Computed values

Compound & Space group & Method & Constant-volume heat capacity at 50 K [J/(mol K)] & Constant-volume heat capacity at 100 K [J/(mol K)] & Constant-volume heat capacity at 200 K [J/(mol K)] & Constant-volume heat capacity at 298 K [J/(mol K)] & Constant-volume heat capacity at 600 K [J/(mol K)] & Constant-volume heat capacity at 1000 K [J/(mol K)] \\
\hline
GaAgLa2Se5 & Cmc21, no. 36 & r²SCAN+rVV10 & 99.0 & 170.1 & 207.9 & 216.9 & 222.3 & 224.1 \\
InPt5Si & P4/mmm, no. 123 & r2SCAN & 71.4 & 123.9 & 156.1 & 165.2 & 172.2 & 173.6 \\